Simulation summary

| compound | symmetry | theory | remark | total spin moment [μB/formula unit] |
|---|---|---|---|---|
| CaHf2SnS6 | No. 11 | r2SCAN+rVV10 | - | 0.00 |
| Sc3AuGa3 | Imm2 | DFT (r2SCAN) | - | 0.54 |
| Ba3CdOs2O9 | No. 164 | DFT (r2SCAN) | - | 0.00 |
| LuSc5Rh4 | No. 123 | DFT (PBEsol) | - | 0.00 |
| Co2O(PO4) | C2/c | PBE0 | - | 0.00 |
| CeZn5 | No. 191 | revPBE | other calculations of this phase find no net moment | 0.74 |
| pyrochlore cadmium pyrotantalate | - | hybrid DFT (HSE06) | - | 0.00 |
| Ba3Ca2Ag2 | No. 12 | DFT (r2SCAN) | - | 0.30 |
| Na2TiBr6 | No. 162 | DFT (r2SCAN) | - | 0.00 |
| Sc5S3 | No. 62 | DFT (r2SCAN) | - | 0.00 |
| Ti4Ni2O | Fd-3m | DFT (PBE) | in its own antiferromagnetic order | 0.00 |
| TiMoSe2S2 | No. 156 | r2SCAN+rVV10 | - | 0.00 |
| Mg7CuO8 | No. 10 | DFT (PBE) | another spin order may be lower | 1.00 |
| Cu2V4O11 | No. 12 | PBE+U | - | 0.00 |
| Y2MgCu2 | No. 127 | DFT (r2SCAN) | - | 0.00 |
| SnMoO3 | No. 2 | r2SCAN+rVV10 | - | 0.00 |
| Fe3O3Br2 | Immm | r2SCAN+rVV10 | - | 0.00 |
| Ba4Pd3NbO12 | No. 166 | DFT (r2SCAN) | - | 1.0 |
| Pd2PoTe | No. 187 | DFT (PBEsol) | - | 0.00 |
| AuCu3-type YTl3 | - | DFT (r2SCAN) | - | 0.00 |
| La4O4TeSe | P-3m1 | DFT (r2SCAN) | - | 0.00 |
| WMn2Ga | No. 225 | DFT (PBEsol) | - | 0.91 |
| MgScAlO4 | No. 10 | DFT (PBE) | - | 0.00 |
| GaGeS | No. 166 | optB86b-vdW | - | 0.00 |